Within r²SCAN, Al<sub>3</sub>PtSc<sub>2</sub> in #194 is found to have a total magnetic moment per atom of 0.18 μB per atom. Within r²SCAN, Sn<sub>3</sub>NiBa in #107 (-1% biaxial strain in the (001) plane) is found to have a wavenumber of the lowest-lying optical phonon at the Brillouin zone centre (negative if imaginary) of 77.60 1/cm. HfMn<sub>2</sub>F<sub>8</sub> in #12 was studied in r²SCAN+U, where its ΔE<sub>f</sub> equals -3.43 eV/atom. Within r²SCAN, RuCr<sub>2</sub>C in #160 (remark: metallic, and in good metals electrons carry most of the heat) is found to have a bulk modulus divided by modulus of rigidity of 1.61, a longitudinal wave speed c<sub>L</sub> of 7.00 km s⁻¹, a shear sound velocity of 4.08 km s⁻¹, a mean sound velocity v<sub>m</sub> of 4.53 km s⁻¹, a Debye temp. of 611 K and a glass limit of κ<sub>lat</sub> of 1.7 W/(m K). Within r²SCAN+U+rVV10, NpMnKCl<sub>6</sub> in #163 is found to have an atomic volume of 29.6 Å³/atom. Within r²SCAN, ZnPd<sub>3</sub>Ca<sub>4</sub> in #25 is found to have a color coordinate L* of 80, a CIELAB a* (+ red, − green) of -2, a color parameter b* of 9 and a CIELAB chroma of 9. Within r²SCAN with HSE06 band edges, Mg on Te's site in Mg3TeO6 in R3 (remark: further charges may be stable) is found to have a (4−/3−) level relative to the valence band maximum of 4.87 eV and a (4−/3−) level's depth below the conduction band minimum of 0.17 eV. Within r²SCAN, Ir<sub>5</sub>Y<sub>2</sub>B<sub>4</sub> in #69 is found to have a bare Drude plasma energy of 3.15 eV, a smallest eigenvalue of the unscreened plasma frequency tensor of 2.70 eV, a ħω of the lowest plasmon of 17.38 eV, an opaque-surface solar absorptance α<sub>sol</sub> of 50 %, a daylight transmission at 10 nm thickness of 22 % and a hyperbolic spectral bandwidth Δ(ħω) of 0.13 eV. In<sub>2</sub>Sc<sub>3</sub>Y<sub>2</sub>N<sub>7</sub> in #160 was studied in HSE06, where its ΔE<sub>f</sub> equals -1.30 eV/atom. Within r²SCAN, Lu<sub>5</sub>C<sub>2</sub>Cl<sub>9</sub> in #2 is found to have a D<sub>calc</sub> of 5.89 g cm⁻³, an energy relative to competing phases of 134 meV atom⁻¹ and a cohesive energy per atom of 5.04 eV/atom. Within r²SCAN shifted to the HSE06 gap, Na6OTe2 in P-3m1 is found to have a calculated absorption threshold measured from the band-gap energy of 0.19 eV, a photon energy at which the direct absorption coefficient reaches 10 μm⁻¹ of 3.38 eV, a direct absorption coefficient at 589 nm of 0.00 per μm and an ideal PCE at 0.5 μm absorber thickness (direct transitions only) of 12.1 %. Within r²SCAN+rVV10 with HSE06 band edges, monolayer PtSeTe stacked on monolayer W<sub>0.75</sub>Mo<sub>0.25</sub>S<sub>2</sub> is found to have a conduction band offset E<sub>c</sub>(PtSeTe) − E<sub>c</sub>(W0.75Mo0.25S2) of 0.146 eV. SnTi<sub>4</sub>SiC<sub>2</sub> in #187 was studied in r²SCAN, where its Si 3p-band center vs. E<sub>F</sub> (occupied states) equals -3.13 eV, its C 2p PDOS per atom integrated over occupied states equals 3.4 and its C 2p-band center vs. E<sub>F</sub> (occupied states) equals -3.67 eV. A vacant cadmium site (Va<sub>Cd</sub>) in chalcopyrite CdGeP<sub>2</sub> in #122 was studied in HSE06, where its (+/2+) level relative to the valence band maximum equals 0.30 eV and its (+/2+) level's depth below the conduction band minimum equals 1.37 eV. GeSi2 in C2/m was studied in evGW0@r²SCAN, where its calculated smallest direct gap equals 1.571 eV. Cu<sub>6</sub>La<sub>2</sub>P<sub>5</sub> in #139 was studied in r²SCAN, where its orbital-resolved DOS at E<sub>F</sub> for La 5d (eV⁻¹ per La atom) equals 0.32, its orbital-resolved DOS at E<sub>F</sub> for La 4f (eV⁻¹ per La atom) equals 0.11, its orbital-resolved DOS at E<sub>F</sub> for Cu 3d (eV⁻¹ per Cu atom) equals 0.17 and its orbital-resolved DOS at E<sub>F</sub> for P 3p (eV⁻¹ per P atom) equals 0.47.